Q: What does rev-vdW-DF2 give for Ac₂SiI₂ [P3̄m1] (under biaxial strain of -1% in the (0001) plane) (remark: doubtful: the gap is so narrow that the bands may be inverted)?
A: The electron effective mass is 0.25 mₑ.

Task: estimate the r2SCAN+SOC result for sodium lithium vanadium chloride (Na₂LiVCl₆) [R3].
Answer: orbital moment μL of V for spins parallel to the c axis -0.021 Bohr magnetons and mL(V) with spins along the a direction -0.037 Bohr magnetons

Task: estimate the DFT-r2SCAN result for Na₄TeO₅ [P1̄].
Answer: modulus of elasticity in shear 45.3 GPa, E 110 GPa, Poisson's coefficient ν 0.22, density ρ 4.10 g/cm³, modulus of hydrostatic compression 65.1 GPa and elastic anisotropy index Aᵁ 0.44

Q: What does r2SCAN+rVV10 shifted to the HSE06 gap give for Rb3AlS3 [C2/m]?
A: The principal index of refraction at λ = 589 nm with vibration direction 30° from c is 1.87, the n (E ∥ b, λ = 589 nm) is 1.90 and the refractive index at 589 nm for light polarized at 44° to a is 1.92.

Q: What does DFT-r2SCAN give for Ni₅Au intermetallic [P4/mmm]?
A: The density ρ is 11.50 g/cm³, the nearest-neighbor distance averaged over all atoms is 2.461 Å, the lattice parameter a is 2.611 Å, the lattice constant c is 10.38 Å and the mean distance between the nickel site and the 12 closest atoms is 2.535 Å.

Q: What does r2SCAN+rVV10 give for AgGa3As2Se2 [P-4m2]?
A: The enthalpy of formation is -0.46 eV atom⁻¹.

Task: estimate the DFT-HSE06 result for cesium potassium cadmium phosphide (Cs₂K₂CdP₂) [R3̄m].
Answer: computed smallest valence-to-conduction band gap at the same k-point 1.565 eV

Q: What does r2SCAN+D3(BJ) give for a neutral vacancy on the arsenic sublattice (V_{As}) (next to 3 W) in WMoAs₂Br₂ [P3m1] (24-atom supercell)?
A: The cell spin magnetic moment is 1.001 Bohr magnetons and the largest atomic spin magnetic moment is 0.261 Bohr magnetons.

Task: estimate the r2SCAN+rVV10 result for silver plutonium bromide (Ag₂PuBr₈) [C2/m].
Answer: largest magnetic moment from the spin density integrated over an atomic sphere 4.08 Bohr magnetons

Q: What does r2SCAN+rVV10 give for RuO(NO₃)₂ [P4̄2₁m]?
A: The enthalpy of formation is -0.52 eV atom⁻¹.

Task: estimate the r2SCAN+rVV10 with HSE06 band edges result for the Ibam Ba₂ZnSb₂(011)/P6₃/mmc MoS₂(0001) interface.
Answer: valence-band edge of Ba₂ZnSb₂ above that of MoS₂ 1.23 eV and conduction-band edge of Ba₂ZnSb₂ above that of MoS₂ 0.399 eV

Task: estimate the r2SCAN+rVV10 result for the Pm3̄m HoTl(110)/I4/mmm HfH₂(101) interface.
Answer: ideal work of separation (W_sep) 1.90 J/m2, minimum interfacial distance 2.16 Å and Φ(HoTl) − Φ(HfH₂) 0.0936 eV

Task: estimate the DFT-r2SCAN result for nickel hafnium nitride (NiHf₂N₂) [I4/mmm].
Answer: density ρ 12.65 g/cm³, energy relative to competing phases -23 meV/atom, cohesive energy Ec 6.99 eV atom⁻¹ and electronic density of states at the Fermi level N(EF) 0.33 per eV per atom

Q: What does r2SCAN+rVV10 give for silicon zirconium oxynitride glass (Zr/(Si+Zr) = 0.22, N/(N+O) = 0.35) (remark: a learned potential made the glass)?
A: The constant-volume specific heat (harmonic approximation, 500 K) is 0.792 J/(g K) and the constant-volume specific heat (harmonic approximation, 600 K) is 0.842 J/(g K).

Task: estimate the DFT-r2SCAN result for TaRh₆Ir intermetallic [P4/mmm].
Answer: DOS at the Fermi level (SOC included) 1.00 per eV per atom and E_coh with spin-orbit coupling 5.96 eV atom⁻¹

Task: estimate the r2SCAN+rVV10 shifted to the HSE06 gap result for PtGeSeS2 [C2/m].
Answer: computed excess of the optical onset over the energy gap 0.45 eV, photon energy hν at the 10 per micron onset of direct absorption 2.93 eV, direct contribution to the absorption coefficient at 589 nm 0.28 per μm and ideal solar conversion efficiency of a 0.5 micron thick PV cell without phonon-assisted absorption 14.8 %